Calculated properties

Crystal	Symmetry	Method	Result
K$_{3}$Zn$_{8}$Sb$_{6}$As$_{2}$	I4/mmm	r2SCAN+rVV10	density ρ 5.35 g/cm³; cohesive energy (E$_{coh}$) 2.32 eV atom⁻¹; density of states at the Fermi energy 0.312 per eV per atom
Mg(BF4)F	Cmc21	r2SCAN+U	density ρ 2.25 g/cm³
Ba₂TlN	Cmcm	r2SCAN+rVV10	density ρ 6.94 g/cm³; energy relative to competing phases 35 meV/atom; cohesive energy (E$_{coh}$) 3.49 eV atom⁻¹; density of states at the Fermi energy 0.40 per eV per atom
CsTlIn2Te4	I422	r²SCAN	density ρ 6.00 g/cm³; energy relative to competing phases 20 meV/atom; cohesive energy (E$_{coh}$) 2.77 eV atom⁻¹
NaScS$_{2}$	R$\bar{3}$m	r²SCAN	density ρ 2.73 g/cm³; energy relative to competing phases -168 meV/atom; cohesive energy (E$_{coh}$) 4.77 eV atom⁻¹
MgGe(BO$_{3}$)$_{2}$	R$\bar{3}$	r²SCAN	density ρ 4.10 g/cm³; energy relative to competing phases -11 meV/atom; cohesive energy (E$_{coh}$) 5.98 eV atom⁻¹
Sr$_{2}$CuO$_{2}$I$_{2}$	I4/mmm	r2SCAN+rVV10	density ρ 5.44 g/cm³; energy relative to competing phases -28 meV/atom; cohesive energy (E$_{coh}$) 4.38 eV atom⁻¹
Na$_{20}$Sr$_{6}$P$_{3}$	P$\bar{3}$	GGA-PBEsol	density ρ 1.63 g/cm³; density of states at the Fermi energy 0.43 per eV per atom